With r²SCAN+U, we obtain for the neptunium tin fluoride Np₂SnF₁₁ in Ibam a net moment of 0.50 μB per atom.